According to PBEsol, BaNiC2O6 (R-3m) (remark: not the ground state) has a net magnetic moment of 2.0 μB/formula unit.
According to r2SCAN, Ti3Mo5Rh2 (P4/mmm) has a net magnetic moment of 0.00 μB/formula unit.
According to r²SCAN+rVV10, tetragonal diiron boride has a net magnetic moment of 4.61 μB/formula unit.
According to r²SCAN+rVV10, Sc2PtSn (P21/m) has a net magnetic moment of 0.00 μB/formula unit.
At the r²SCAN+rVV10 level, zinc telluride (P42/mnm) shows a net magnetic moment of 0.00 μB/formula unit.
At the r2SCAN level, Sr4PtBi2 (I-42d) shows a net magnetic moment of 0.00 μB/formula unit.
At the r2SCAN level, TiTa3Nb6 (P21/m) (remark: the magnetic order is undecided) shows a net magnetic moment of 0.00 μB/formula unit.
According to r2SCAN, BaCrHfO6 (P21) has a net magnetic moment of 0.00 μB/formula unit.
At the r2SCAN level, SrGa2Ge2O8 (P21/c) shows a net magnetic moment of 0.00 μB/formula unit.
According to PBEsol, YFeCo (Imma) has a net magnetic moment of 2.74 μB/formula unit.
According to r²SCAN+U, Ca5La3Cu8O16 (P4/mmm) has a net magnetic moment of 0.00 μB/formula unit.
At the r²SCAN+U level, MgMnGe2O6 (R3) shows a net magnetic moment of 0.00 μB/formula unit.
At the r²SCAN+U level, Cu2MgMn3O8 (R-3m) shows a net magnetic moment of 9.00 μB/formula unit.
At the r²SCAN+D4 level, ZrV2H4 (I41/a) shows a net magnetic moment of 0.00 μB/formula unit.
At the r2SCAN level, CsCuH4 (I4/mcm) shows a net magnetic moment of 0.00 μB/formula unit.
According to r2SCAN, GdZrN2 (R-3m) has a net magnetic moment of 6.97 μB/formula unit.
According to r2SCAN, Pd5HgS (P4/mmm) has a net magnetic moment of 0.00 μB/formula unit.
According to r²SCAN+U, gadolinium manganite (Pnma) has a net magnetic moment of 3.0 μB/formula unit.
According to r2SCAN, ZnAs2 (C2/c) has a net magnetic moment of 0.00 μB/formula unit.
According to r²SCAN+rVV10, TlCa2PuCl8 (P2/m) has a net magnetic moment of 5.00 μB/formula unit.
According to r²SCAN+rVV10, CrMoSe4 (P-6m2) has a net magnetic moment of 0.00 μB/formula unit.
At the r2SCAN level, SrNiSi (P213) shows a net magnetic moment of 0.00 μB/formula unit.
According to r2SCAN, NiSi64 (R-3m) has a net magnetic moment of 0.00 μB/formula unit.
At the r2SCAN level, TiNi3 (P63/mmc) shows a net magnetic moment of 0.00 μB/formula unit.
At the r2SCAN level, CoIr2 (Cm) shows a net magnetic moment of 2.76 μB/formula unit.
At the HSE06 level, Cu2CoI4 (I-42m) shows a net magnetic moment of 0.00 μB/formula unit.
According to r2SCAN, CaGeSi (P-6m2) has a net magnetic moment of 0.00 μB/formula unit.
At the WC level, CoCu (P-6m2) shows a net magnetic moment of 1.59 μB/formula unit.
According to r2SCAN, YSc3 (P63/mmc) has a net magnetic moment of 2.8 μB/formula unit.
According to r²SCAN+U, GdTiSiO5 (P-1) has a net magnetic moment of 0.00 μB/formula unit.
At the r2SCAN level, Ag16MnAl7SiB7O32 (P1) (remark: the magnetic order is undecided) shows a net magnetic moment of 4.99 μB/formula unit.
According to optB88-vdW, MoCoSi (F-43m) (remark: doubtful: the smearing may have much effect on the result) has a net magnetic moment of 0.00 μB/formula unit.